Calculated properties

Br₆Mn₂Na (C2/m, monoclinic) / PBE / calculated band gap E_g 0.22 eV